First-principles data

AsAuSr (space group P-6m2) was studied in SevenNet-l3i5 (machine-learned potential) (remark: without LO-TO splitting), where its top zone-centre optical mode equals 151 1/cm.
GeIr<sub>2</sub>Mg (space group Fm-3m) was studied in r2SCAN meta-GGA, where its ħω_p (intraband, unscreened) equals 3.03 eV, its energy of the lowest plasmon mode equals 19.84 eV, its solar energy absorption of an opaque layer equals 46 %, its T<sub>lum</sub> (film thickness 10 nm) equals 26 % and its mean ε2 over 800–2500 nm (interband only, no Drude term) equals 41.
P-type conduction in N<sub>4</sub>Th<sub>3</sub> (space group R-3m) was studied in HSE06 + spin-orbit coupling, where its Seebeck coefficient α for a doping density of 1e+18/cm³ at 600 K equals 686 μV K⁻¹, its Seebeck coefficient α for a doping density of 1e+19/cm³ at 600 K equals 488 μV K⁻¹, its Seebeck coefficient α for a doping density of 1e+20/cm³ at 600 K equals 290 μV K⁻¹ and its Seebeck coefficient α for a doping density of 1e+21/cm³ at 600 K equals 99 μV K⁻¹.
Ge<sub>2</sub>Hf<sub>3</sub> (space group P4/mbm) was studied in vdW-DF-cx, where its formation energy per atom equals -0.76 eV atom⁻¹.
HfRh<sub>2</sub>Zr<sub>6</sub> (space group C2/m) was studied in r2SCAN meta-GGA, where its D(E<sub>F</sub>) equals 0.88 per eV per atom.
CsI<sub>6</sub>NaTc (space group P312) was studied in HSE06 hybrid DFT, where its calculated bandgap energy equals 2.21 eV.
GaGeZr (space group Cmcm) was studied in r2SCAN meta-GGA, where its CIE 1976 lightness equals 78, its color coordinate a* equals -3, its CIELAB b* (+ yellow, − blue) equals -3 and its chroma in the CIE L*a*b* colour space equals 4.
FO<sub>3</sub>SeY (space group P-1) was studied in r2SCAN meta-GGA, where its mean atomic volume equals 16.3 Å³/atom.
The (100) surface of AuTe2F (space group Cm) (ending in F over Te) was studied in r²SCAN+rVV10, where its work function Φ equals 6.58 eV.
Ba<sub>3</sub>Fe<sub>2</sub>O<sub>9</sub>Pd (space group P-3m1) (300 K) was studied in r²SCAN+U, where its phonon frequency below which 50% of the heat is carried equals 66 1/cm and its phonon frequency below which 90% of the heat is carried equals 192 1/cm.
CaZnSiO<sub>4</sub>·H<sub>2</sub>O (space group Cc) was studied in r²SCAN+rVV10, where its calculated bandgap energy equals 4.33 eV.
Within DFT (PBEsol), AgAlCoNi (space group Pmm2) is found to have a mean atomic volume of 12.7 Å³/atom.
Within r²SCAN+rVV10, Tl (0001) on a W-terminated WC (0001) substrate is found to have a work of interfacial separation per unit area of 2.09 J/m^2, a work of adhesion (capped at twice the metal surface energy) of 0.938 J/m^2, an equilibrium contact angle of 0 deg and an interfacial distance of 2.55 angstrom.
BaGa<sub>2</sub>In<sub>2</sub> (space group I4/mmm) was studied in r2SCAN meta-GGA, where its softest optical mode frequency at q = 0 (negative if unstable) equals 49.25 1/cm.
La3Ag4Sn4 (space group Immm) was studied in r2SCAN meta-GGA, where its electronic density of states N(E<sub>F</sub>) with SO coupling equals 0.25 per eV per atom.
Within HSE06 + spin-orbit coupling, conduction electrons in AgO<sub>8</sub>P<sub>2</sub>Sb (space group P-3) is found to have a Seebeck coefficient α for a doping density of 1e+18/cm³ at room temperature of -418 μV K⁻¹, a Seebeck coefficient α for a doping density of 1e+19/cm³ at room temperature of -226 μV K⁻¹ and a Seebeck coefficient α for a doping density of 1e+20/cm³ at room temperature of -76 μV K⁻¹.
Within r2SCAN meta-GGA, GeLa<sub>2</sub>P<sub>3</sub>Pd<sub>4</sub> (space group P4mm) is found to have an average Bader volume of La of 20.5 Å3, an average Bader volume of Pd of 17.6 Å3, an average Bader volume of Ge of 17.0 Å3 and an average Bader volume of P of 17.6 Å3.
half-Heusler PdSnZr (600 K) was studied in r2SCAN meta-GGA, where its lattice component of thermal conductivity (κ<sub>l</sub>) equals 7.3 W m⁻¹ K⁻¹, its lattice contribution to thermal conductivity in the isotopically pure limit equals 7.6 W m⁻¹ K⁻¹, its lattice thermal conductivity of a polycrystal with 100 nm grains equals 5.0 W m⁻¹ K⁻¹, its lattice thermal diffusivity (D<sub>lat</sub>) equals 3.8 mm²/s, its isochoric volumetric heat capacity equals 1.91 MJ/(m³ K) and its anharmonic linewidth/frequency (heat-capacity-weighted, %) equals 0.90.
As measured, ZnS (β (cubic)) has a band gap of 3.6 eV (direct). ZnS (space group P3m1) was studied in evGW@r²SCAN, where its calculated bandgap energy equals 3.99 eV.
Experiment gives unstrained AgGaS2 (chalcopyrite, I-42d) an electronic permittivity of 5.7 and a refractive index of 2.32. chalcopyrite AgGaS<sub>2</sub> (space group I-42d) (uniaxial [001] strain of +1.5%, laterally clamped) was studied in DFT (PBEsol) (remark: doubtful), where its average ε<sub>∞</sub> equals 7.652 and its n<sub>∞</sub> (orientational average) equals 2.766.
Within r2SCAN meta-GGA, Ca<sub>2</sub>PdSn<sub>8</sub> (space group P4/mmm) is found to have an electronic density of states N(E<sub>F</sub>) with SO coupling of 0.39 per eV per atom.
Within DD-RSH-CAM, a N atom occupying a Si lattice site (N<sub>Si</sub>) in Ca<sub>3</sub>OSi (space group Pnma) is found to have an ε(+/0) − E<sub>v</sub> of 0.33 eV and an E<sub>c</sub> − ε(+/0) of 0.20 eV.
Within r²SCAN+rVV10, C6H14AgClN2O4 (space group P21/m) is found to have a mean net atomic charge of Ag from Bader analysis of 0.54 e, a mean net atomic charge of C from Bader analysis of 0.12 e, a mean net atomic charge of O from Bader analysis of -1.05 e, a mean net atomic charge of N from Bader analysis of -1.10 e, a mean net atomic charge of H from Bader analysis of 0.13 e and a mean net atomic charge of Cl from Bader analysis of 3.28 e.
The (210) surface of beta-K2SO4-type Cs2SeO4 (space group Pnma) was studied in r2SCAN meta-GGA, where its E<sub>surf</sub> equals 0.25 J/m^2.
Within HSE06+D3, BrHSeTi (space group R3m) is found to have a calculated bandgap energy of 1.87 eV.
Fm-3m YP(100) on P4/nmm CaHI(001) was studied in r²SCAN+rVV10 (remark: this method failed a lab check: work of separation), where its interface separation energy equals 0.445 J/m^2.
Within r²SCAN+rVV10, C15H15NO4 (space group P-1) is found to have a calculated bandgap energy of 1.55 eV.
Within r2SCAN meta-GGA, Au<sub>4</sub>Mg<sub>4</sub>Sc<sub>3</sub> (space group Immm) is found to have a Sc 3d orbital occupancy per atom of 1.9, a barycentre of the filled part of the Sc 3d band referenced to the Fermi energy of -1.98 eV, an Au 5d orbital occupancy per atom of 9.7 and a barycentre of the filled part of the Au 5d band referenced to the Fermi energy of -5.27 eV.
Within r²SCAN+U, Na2Cr(CO3)(SO4) (space group P21/m) is found to have a formation energy per atom of -1.85 eV atom⁻¹.
InO<sub>4</sub>Ta (space group Pnc2) was studied in r2SCAN meta-GGA, where its energy spacing of the two uppermost valence bands equals 0.14 eV.
Within HSE06 hybrid DFT, Cl<sub>9</sub>Cs<sub>3</sub>Lu<sub>2</sub> (space group R-3c) is found to have an ion-clamped dielectric constant of 2.77, a real part of the refractive index of 1.66, a n<sub>max</sub> − n<sub>min</sub> of 0.000, a R (below E<sub>g</sub>) of 0.062 and an electronic polarizability α<sub>e</sub> of 37.7 Å³ per formula unit.
Within r2SCAN meta-GGA, Ni<sub>2</sub>P<sub>4</sub>Sr (space group Fddd) is found to have a calculated bandgap energy of 0.00 eV.